DFT results

With r2SCAN meta-GGA, we obtain for orthorhombic IrNiLaCa (space group Amm2) an elastic constant C11 of 98.1 GPa, an elastic constant C12 of 30.1 GPa, an elastic constant C13 of 42.9 GPa, an elastic constant C22 of 85.5 GPa, an elastic constant C23 of 42.0 GPa and an elastic constant C33 of 76.8 GPa.
With DFT (PBEsol), we obtain for rhombohedral Li2NaP (space group R3m) a volume of 19.2 Å³ per atom.
With r2SCAN meta-GGA, we obtain for tetragonal SnPdRh2 (space group I4/mmm) a volume magnetization μ_0M of 0.13 T and a spin polarization ratio at the Fermi level of -31 %.
Calculations on tetragonal NiVCaAs2 (space group I-4m2) with HSE06 hybrid DFT yield a density of states within about 0.2 eV of the Fermi energy of 0.177 states/eV per atom, a spin polarisation near the Fermi level of 14.70 % and a largest atomic spin magnetic moment of 1.845 μB.
Calculations on trigonal InBPSb (space group P3m1) (uniaxial strain ε = -2.4% along [1-100]) with r2SCAN meta-GGA yield an E(ε) − E(0) of 5.538 meV/atom and a uniaxial stress (+ tensile, − compressive) of -3.325 GPa.
With r2SCAN meta-GGA, we obtain for Ti on InAs(110) an interface energy of -1.23 J m⁻².
With r2SCAN meta-GGA, we obtain for PdPtZnAl (space group F-43m) a reflectance (λ = 450 nm) of 37 %, a reflectance (λ = 550 nm) of 59 %, a reflectance (λ = 633 nm) of 74 % and a reflectance (λ = 650 nm) of 77 %.
With r2SCAN meta-GGA, we obtain for cubic Sc3YO6 (space group Ia-3) an average vibrational frequency of the yttrium atoms of 200 cm⁻¹, an average vibrational frequency of the scandium atoms of 285 cm⁻¹ and an average vibrational frequency of the oxygen atoms of 422 cm⁻¹.
With HSE06 hybrid DFT, we obtain for Ge on Hf's site in amorphous HfSiO4 (mean over sites) (remark: this method missed its lab check; a learned potential made the glass; only 3 of 6 sites gave a value) a vertical defect level above E_v, charge state 0 to -1 of 6.03 eV and an E_CBM − ε_vert(0→-1) of -0.07 eV.
With r2SCAN+rVV10, we obtain for Si67C33 glass (ρ = 2.599 g/cm³) (remark: a learned potential made the glass) a harmonic lattice specific heat C_V at 500 K of 0.935 kJ/(kg K) and a harmonic lattice specific heat C_V at 600 K of 0.978 kJ/(kg K).
With r2SCAN with HSE06 band edges, we obtain for c-BN(110) covered by CoAl (remark: this method failed its lab check) a Schottky barrier Φ_n of 2.71 eV and a Schottky barrier Φ_p of 3.07 eV.
Calculations on tetragonal CdKF2Br (space group P4/mmm) with rSCAN yield an average electron effective mass of 0.36 m_0.
With r2SCAN with HSE06 band edges, we obtain for ScIr2 on GaN(0001) (remark: this method failed its lab check) a Schottky barrier Φ_n of 0.81 eV and a Schottky barrier Φ_p of 2.34 eV.
Calculations on rhombohedral AlNi2Sr (space group R-3m) with r2SCAN meta-GGA yield a nearest-neighbour bond length d(Ni–Al) of 2.42 Å and a nearest-neighbour bond length d(Sr–Ni) of 2.95 Å.
Calculations on monoclinic AuSrBa (space group C2/m) with r2SCAN+rVV10 yield a density of states at the Fermi level with spin-orbit coupling of 0.88 per eV per atom.
With r2SCAN meta-GGA, we obtain for monoclinic Zn2Au5Pd4 (space group P2/m) an average Pd Bader charge of -0.11 e, an average Au Bader charge of -0.12 e and an average Zn Bader charge of 0.52 e.
With r2SCAN with HSE06 band edges, we obtain for an interstitial H atom in triclinic ordered Hf0.5Ti0.5O2 (space group P-1) (in the growth environment that most promotes this defect) (remark: further charges may be stable) a midgap formation energy of 0.22 eV.
Calculations on F-43m CdS(111)B on F-43m AlAs(111)A, fit 3 with r2SCAN+rVV10 yield a reversible work per unit area to separate the interface into two free surfaces of 2.19 J m⁻², a shortest interfacial contact distance of 2.29 Å and a dipole at the interface of 0.46 eV.
Calculations on the In(001)/monolayer SnSe2 contact with r2SCAN+rVV10 yield an unrelaxed work of adhesion of 0.969 J m⁻², an interlayer spacing at the contact of 2.24 Å and a WF of the contact of 4.17 eV.
Calculations on tetragonal Y2CaSi2 (space group P4/mbm) with r2SCAN meta-GGA yield an imaginary part of the dielectric constant due to interband transitions at 0.5 eV of 14, an imaginary part of the dielectric constant due to interband transitions at 0.75 eV of 13, an imaginary part of the dielectric constant due to interband transitions at 1 eV of 15, an imaginary part of the dielectric constant due to interband transitions at 1.25 eV of 18, an imaginary part of the dielectric constant due to interband transitions at 1.5 eV of 21 and an imaginary part of the dielectric constant due to interband transitions at 2 eV of 17.
Calculations on Ti3GeC (space group Pnma) with r2SCAN meta-GGA yield a per-atom electron population of the occupied Ti(3d) states of 2.9, a DOS-weighted average of E − E_F over occupied Ti 3d states of -2.00 eV, a per-atom electron population of the occupied Ge(4s) states of 1.4, a DOS-weighted average of E − E_F over occupied Ge 4s states of -9.13 eV, a per-atom electron population of the occupied Ge(4p) states of 3.2 and a DOS-weighted average of E − E_F over occupied Ge 4p states of -3.04 eV.
Calculations on orthorhombic AlGaYLa (space group Amm2) with r2SCAN meta-GGA yield a site-resolved magnetic moment (La) of 0.06 μB and a site-resolved magnetic moment (Y) of 0.08 μB.
Calculations on orthorhombic PtPS (space group Pbcn) with HSE06 hybrid DFT yield a computed monolayer bandgap E_g of 2.79 eV.
Calculations on BiCu3Se4 (space group Pmn21) (at 300 K) with r2SCAN meta-GGA (remark: metallic, and in good metals electrons carry most of the heat; the lattice part leaves out scattering by electrons, so may be too high) yield a κ_L ∥ a (within one 100 nm grain) of 1.1 W/m·K, a b-axis κ_ph within one 100 nm crystallite of 0.80 W/m·K and an intragranular κ_lat along the c axis (grain size 100 nm) of 1.1 W/m·K.